r2SCAN+rVV10 predicts that Bi–Nb–O glass (20.3 at.% Bi, 14.1 at.% Nb and 65.6 at.% O) (remark: a learned potential made the glass; this method failed its lab check; its conductivities tend to be low) has an AF thermal conductivity at 300 K of 0.576 W m⁻¹ K⁻¹ and an α(300 K) of 0.274 mm²/s.

r2SCAN+rVV10 predicts that Zn$_{31}$Sn$_{12.7}$O$_{56.3}$ glass (remark: a learned potential made the glass; this method failed its lab check; its conductivities tend to be low) has an AF thermal conductivity at 300 K of 0.815 W m⁻¹ K⁻¹ and an α(300 K) of 0.301 mm²/s.

r2SCAN+rVV10 predicts that Si–Ba–O glass (26.2 at.% Si, 10.7 at.% Ba and 63.1 at.% O) (remark: a learned potential made the glass; this method failed its lab check; its conductivities tend to be low) has an AF thermal conductivity at 300 K of 0.598 W m⁻¹ K⁻¹ and an α(300 K) of 0.341 mm²/s.

r2SCAN+rVV10 predicts that Al–Si–Hf–O–N glass (16 at.% Al, 13.7 at.% Si, 8.4 at.% Hf, 48.8 at.% O and 13 at.% N) (remark: a learned potential made the glass; this method failed its lab check; its conductivities tend to be low) has an AF thermal conductivity at 300 K of 0.904 W m⁻¹ K⁻¹ and an α(300 K) of 0.404 mm²/s.

r2SCAN+rVV10 gives InAsS glass (atomic ratio In:As:S = 18:44:38) (remark: a learned potential made the glass; this method failed its lab check; its conductivities tend to be low) an AF thermal conductivity at 300 K of 0.217 W m⁻¹ K⁻¹ and an α(300 K) of 0.141 mm²/s.

r2SCAN+rVV10 gives SbSeS glass (atomic ratio Sb:Se:S = 34:37:29) (remark: a learned potential made the glass; this method failed its lab check; its conductivities tend to be low) an AF thermal conductivity at 300 K of 0.172 W m⁻¹ K⁻¹ and an α(300 K) of 0.126 mm²/s.

r2SCAN+rVV10 predicts that GeTeS glass (atomic ratio Ge:Te:S = 32:20:48) (remark: a learned potential made the glass; this method failed its lab check; its conductivities tend to be low) has an AF thermal conductivity at 300 K of 0.170 W m⁻¹ K⁻¹ and an α(300 K) of 0.132 mm²/s.

r2SCAN+rVV10 gives amorphous Nb53La47 oxide (remark: a learned potential made the glass; this method failed its lab check; its conductivities tend to be low) an AF thermal conductivity at 300 K of 0.690 W m⁻¹ K⁻¹ and an α(300 K) of 0.316 mm²/s.

r2SCAN+rVV10 predicts that GeSbTe glass (atomic ratio Ge:Sb:Te = 34:15:51) (remark: a learned potential made the glass; this method failed its lab check; its conductivities tend to be low) has an AF thermal conductivity at 300 K of 0.164 W m⁻¹ K⁻¹ and an α(300 K) of 0.129 mm²/s.

r2SCAN+rVV10 gives amorphous In56Mg24Si20 oxide (remark: a learned potential made the glass; this method failed its lab check; its conductivities tend to be low) an AF thermal conductivity at 300 K of 0.739 W m⁻¹ K⁻¹ and an α(300 K) of 0.304 mm²/s.

r2SCAN+rVV10 gives amorphous Zn58Sn31Mg11 oxide (remark: a learned potential made the glass; this method failed its lab check; its conductivities tend to be low) an AF thermal conductivity at 300 K of 0.817 W m⁻¹ K⁻¹ and an α(300 K) of 0.307 mm²/s.

r2SCAN+rVV10 predicts that amorphous In57Ga33Si10 oxide (remark: a learned potential made the glass; this method failed its lab check; its conductivities tend to be low) has an AF thermal conductivity at 300 K of 0.725 W m⁻¹ K⁻¹ and an α(300 K) of 0.297 mm²/s.

r2SCAN+rVV10 gives Al–Y–O–N glass (23.3 at.% Al, 20.6 at.% Y, 36.4 at.% O and 19.6 at.% N) (remark: a learned potential made the glass; this method failed its lab check; its conductivities tend to be low) an AF thermal conductivity at 300 K of 0.920 W m⁻¹ K⁻¹ and an α(300 K) of 0.409 mm²/s.

r2SCAN+rVV10 predicts that Ta$_{26.3}$Nb$_{2.3}$O$_{71.4}$ glass (remark: a learned potential made the glass; this method failed its lab check; its conductivities tend to be low) has an AF thermal conductivity at 300 K of 0.651 W m⁻¹ K⁻¹ and an α(300 K) of 0.306 mm²/s.

r2SCAN+rVV10 gives AsTeSe glass (atomic ratio As:Te:Se = 39:33:28) (remark: a learned potential made the glass; this method failed its lab check; its conductivities tend to be low) an AF thermal conductivity at 300 K of 0.137 W m⁻¹ K⁻¹ and an α(300 K) of 0.107 mm²/s.